Calculated properties

tetragonal Nb5PdTa4 (P4/mmm) | r²SCAN | shear modulus 46.6 GPa | Young's modulus 129 GPa | Poisson ratio 0.39 | density 12.1 g/cm³ | hydrostatic bulk modulus 190 GPa | universal anisotropy index 0.09
ThNI (P4/nmm), Nb on Th's site, in the growth that favours it most | r2SCAN+rVV10 with HSE06 band edges | formation energy with Fermi level at valence band top (charge +1) -0.04 eV | formation energy with Fermi level at valence band top (charge 0) 1.77 eV | formation energy with Fermi level at valence band top (charge -1) 5.04 eV | formation energy with Fermi level at valence band top (charge -2) 8.77 eV | formation energy with Fermi level at valence band top (charge -3) 13.07 eV
Ba3Ag3Zn8 (Immm) | r²SCAN | plasma frequency 3.67 eV | rms Fermi velocity 4.89 ×10⁵ m/s | resistivity times mean free path 20.1 ×10⁻¹⁶ Ω m² | lowest plasma frequency 2.59 eV | highest plasma frequency 4.46 eV | resistivity times mean free path along best axis 15.1 ×10⁻¹⁶ Ω m²
stillwellite-type AsBBaO5 (21-30), O (out of BO2) termination above O (out of BO2), BaAsO (out of Ba2BAs2O), O, O, BaAs (out of BaAsO), BO (out of BO2), O, O, O, 2 O, BO2, BaBAsO (out of Ba2BAs2O), O, O, BaAs (out of BaAsO) and BO2, from the bulk band edges | HSE | surface ionization energy 8.1 eV